Formula, Method, Remark, Result
BAs grown at 900 °C (anion share 1) with Be at a doping level of 10^18.5 cm⁻³, our DFT code (r²SCAN), -, log₁₀(p/cm⁻³) 18.40; chemical-potential supersaturation -0.464 eV
"4H-SiC, doped with 10^19.58 cm⁻³ Al, grown at 1950 °C with anion share 0.5 and 10^−1 bar of hydrogen", our DFT code (r²SCAN), "hydrogen from H2 or its compound with the anion, whichever gives it the lower chemical potential", log₁₀(p/cm⁻³) 18.84; log₁₀ of the charge carried by compensating defects in e per cm³ 14.64; chemical-potential supersaturation -0.703 eV
"cadmium-doped GaSe containing 30 mol% InSe, with a dopant concentration of 10^16.3 cm⁻³, grown at 510 °C and anion share 1", our DFT code (r²SCAN), -, log₁₀(p/cm⁻³) 16.23; acceptor energy level 0.105 eV; chemical-potential supersaturation -0.0360 eV
InAs grown at 900 °C (anion share 0.7) with Zn at a doping level of 10^20.65 cm⁻³, VASP (PBEsol with hybrid band edges), -, log₁₀(p/cm⁻³) 19.58; log₁₀ of the charge carried by compensating defects in e per cm³ 20.23; log₁₀ solid solubility (cm⁻³) 21.00; chemical-potential supersaturation -0.0562 eV
"Si, doped with 10^17.3 cm⁻³ In, grown at 800 °C", VASP (PBEsol), -, log₁₀(p/cm⁻³) 17.19; chemical-potential supersaturation 0.281 eV
"4H-SiC, doped with 10^18 cm⁻³ Ga, grown at 1900 °C with anion share 0.8", VASP (PBEsol with hybrid band edges), -, log₁₀(p/cm⁻³) 15.01; log₁₀ of the charge carried by compensating defects in e per cm³ 14.32; chemical-potential supersaturation -0.559 eV
"CuGaO2 with Na and Ag doping levels of 10^18.5 and 10^20.5 cm⁻³ (growth conditions: 950 °C, anion share 1, copper share 1)", our DFT code (r²SCAN), -, log₁₀(p/cm⁻³) 19.81; log₁₀ solid solubility (cm⁻³) 20.23
"niobium-doped MoS2 with a dopant concentration of 10^19.4 cm⁻³, annealed at 425 °C after growth at 900 °C, an anion share of 0.4 and a hydrogen partial pressure of 10^−3.5 bar", HSE06 defect energies in mass action, "hydrogen from H2 or its compound with the anion, whichever gives it the lower chemical potential", log₁₀(p/cm⁻³) 18.29; log₁₀ solid solubility (cm⁻³) 20.35; chemical-potential supersaturation -0.489 eV
"SnSe, doped with 10^20.4 cm⁻³ Na, grown at 700 °C with anion share 0.7", VASP (PBEsol with hybrid band edges), -, log₁₀(p/cm⁻³) 20.39; acceptor energy level 0.00163 eV; chemical-potential supersaturation 0.0284 eV
GaAs grown at 875 °C (anion share 0.6) with Be at a doping level of 10^19 cm⁻³, our DFT code (r²SCAN), -, log₁₀(p/cm⁻³) 19.00; acceptor energy level 0.0202 eV; log₁₀ solid solubility (cm⁻³) 20.75; chemical-potential supersaturation -0.928 eV
"WS2, doped with 10^20.6 cm⁻³ Ta, grown at 600 °C with anion share 0.3", VASP (PBEsol), -, log₁₀(p/cm⁻³) 20.60; log₁₀ solid solubility (cm⁻³) 20.67; chemical-potential supersaturation -0.0446 eV
"GaSe, doped with 10^19 cm⁻³ Mg, grown at 650 °C with anion share 1", VASP (PBEsol), -, log₁₀(p/cm⁻³) 18.68; log₁₀ of the charge carried by compensating defects in e per cm³ 18.29